compound  space group  system  method  remark  result
Ba3TiO5  I4/mcm  electrons  r2SCAN + SOC  -  Seebeck coefficient (1e+18 cm⁻³ doping, 600 K) -714 μV/K; Seebeck coefficient (1e+19 cm⁻³ doping, 600 K) -516 μV/K; Seebeck coefficient (1e+20 cm⁻³ doping, 600 K) -319 μV/K; Seebeck coefficient (1e+21 cm⁻³ doping, 600 K) -130 μV/K
PaBr3  P-1, No. 2  -  r2SCAN+rVV10 shifted to the HSE06 gap  -  calculated absorption threshold measured from the band-gap energy 0.11 eV; direct absorption edge (α = 10 μm⁻¹) 1.49 eV; absorption coefficient at 589 nm from direct transitions 9.7 per μm; ideal solar cell efficiency for a 0.5 μm thick absorber with direct absorption only 26.8 %
Au4SrP2  R-3m, No. 166  -  HISS  -  DOS near EF (about ±0.2 eV) 0.101 states/eV per atom
TaNb4CN4  P-6m2, No. 187  -  PBEsol  -  lowest optical phonon frequency at Γ (imaginary shown as negative) 97.96 1/cm; ρph(300 K) in the ab plane 15.82 μΩ·cm; phonon-induced electrical resistivity in the c direction at 300 K 62.85 μΩ·cm; EPC constant λ 0.197; mean free path le of conduction electrons at 300 K 10.37 nm
La2Pd6P  R-3m  -  r2SCAN  -  bulk modulus 125 GPa
NbV4In  F-43m  neutral Nb vacancy, 24-atom cell  r2SCAN  -  average outward breathing displacement of the defect's nearest neighbours 0.023 Å; largest displacement of a host atom 0.037 Å
Y6GeTe3S2  C2/m, No. 12  -  r2SCAN+rVV10  -  rigidity modulus 47.2 GPa; modulus of elasticity in tension 117 GPa; lateral contraction ratio ν 0.24; mass density 5.69 g/cm3; bulk modulus 76.0 GPa; universal elastic anisotropy index 1.1
Ta2Bi2SrO9  Cmc2_1, No. 36  holes  r2SCAN + SOC  -  Seebeck coefficient (1e+18 cm⁻³ doping, 900 K) 850 μV/K; Seebeck coefficient (1e+19 cm⁻³ doping, 900 K) 652 μV/K; Seebeck coefficient (1e+20 cm⁻³ doping, 900 K) 453 μV/K; Seebeck coefficient (1e+21 cm⁻³ doping, 900 K) 253 μV/K
Pb2SiGe2  R3m, No. 160  -  PET-OMat-S (machine-learned potential)  -  polycrystalline shear modulus in the Voigt-Reuss-Hill approximation 5.72 GPa; modulus of elasticity (Hill average) 16.36 GPa; c11 52.78 GPa; c12 25.90 GPa; c13 34.39 GPa; c33 68.58 GPa
Mo3V2Nb4  P-3m1, No. 164  (11-20)-oriented surface, 6.7 Å thick film  HSE06  -  vacuum work function 4.8 eV
AlZn2PdSc4  R-3m, No. 166  -  r2SCAN  -  mean atomic volume 19 Å³/atom
AuSc4C3  P6_3/mmc, No. 194  -  r2SCAN  metallic, and in good metals electrons carry most of the heat  Pugh ratio (K/G) 2.16; longitudinal sound velocity vL 5.84 km/s; transverse elastic wave velocity vt 3.12 km/s; Debye sound velocity vD 3.49 km/s; TD 422 K; κph,min 1.1 W/m-K
AsSeCl  P3m1, No. 156  +3% equibiaxial strain in (0001), other strain components zero  HSE06+D3  -  lowest optical phonon frequency at Γ (imaginary shown as negative) 58.60 1/cm
MoIrPt  I4mm  -  PET-OMAD-S (machine-learned potential)  -  lowest optical phonon frequency at Γ (imaginary shown as negative) 103.3 1/cm
Au6Cu2Mg  C2/m, No. 12  -  r2SCAN  -  Re(ε) at 633 nm -12; imaginary part of the dielectric function at 633 nm 5.4
Ga4InNAs4  R3m, No. 160  -  PET-MAD-S 1.6 (machine-learned potential)  without LO-TO splitting  maximum zone-center phonon frequency (no LO-TO splitting) 576 1/cm
Al5W  P6_322, No. 182  -  r2SCAN  -  intrinsic resistivity at 300 K 11 μΩ·cm
InAuAt4  I-4, No. 82  -  r2SCAN  -  formation energy per atom -0.6 eV atom⁻¹
Sn4Zn3IrBa2  P-4m2, No. 115  -  r2SCAN  -  D(EF) 0.52 per eV per atom
TiCs3Cl6  C2/c, No. 15  (111)-oriented surface, terminated by Cs over Cs and Cl  r2SCAN+U+rVV10  -  outward displacement of the outermost Cs atoms relative to the slab centre -0.17 Å
Tl2NaSbBr6  P2_1/c, No. 14  -  r2SCAN+rVV10  -  4p orbital population per Br atom (occupied states) 5.4; band center ε_4p − E_VBM of occupied Br states -1.84 eV
CrSiS3  R-3, No. 148  -  r2SCAN+rVV10  -  C15 -4.7 GPa
InCuAg2S4  I-4, No. 82  (100)-oriented surface, 8.4 Å thick film  PBEsol  -  DOS near EF (about ±0.2 eV) 0.367 states/eV per atom
PtCo2PdNi4  Pmmm  -  PBEsol  -  mass density 11.69 g/cm3; average nearest-neighbour interatomic distance 2.536 Å; unit cell dimension a 3.585 Å; unit-cell edge length b 3.611 Å; c-axis length 7.178 Å; average of the 12 shortest interatomic distances from the Pt site 2.542 Å